Crystal & Theory & Remark & Result \\
\hline
WSeS/ZrSSe bilayer & HSE06 with r2SCAN's spin-orbit shift & - & theoretical band gap of ZrSSe 1.38 eV; theoretical band gap of WSeS 1.90 eV \\
Sb2Te3 on In2Se3-down & HSE06 with r2SCAN's spin-orbit shift & - & theoretical band gap of In2Se3-down 1.50 eV; theoretical band gap of Sb2Te3 0.718 eV \\
PtSe2/WSi2N4 bilayer & HSE06 with r2SCAN's spin-orbit shift & - & theoretical band gap of WSi2N4 2.73 eV; theoretical band gap of PtSe2 1.74 eV \\
GaSe/WTeS bilayer & HSE06 with r2SCAN's spin-orbit shift & - & theoretical band gap of WTeS 1.649 eV; theoretical band gap of GaSe 2.983 eV \\
PtTe2/WSeS bilayer & HSE06 with r2SCAN's spin-orbit shift & - & theoretical band gap of WSeS 1.90 eV; theoretical band gap of PtTe2 0.646 eV \\
PtSe2 on PtSTe & HSE06 with r2SCAN's spin-orbit shift & - & theoretical band gap of PtSTe 1.23 eV; theoretical band gap of PtSe2 1.74 eV \\
WTe2 on PdSe2 & HSE06 with r2SCAN's spin-orbit shift & - & theoretical band gap of PdSe2 2.25 eV; theoretical band gap of WTe2 1.14 eV \\
Mo0.25W0.75Se2/Bi2Se3 bilayer & HSE06 with r2SCAN's spin-orbit shift & unreliable, as it has next to no gap & theoretical band gap of Bi2Se3 0.915 eV; theoretical band gap of Mo0.25W0.75Se2 1.74 eV \\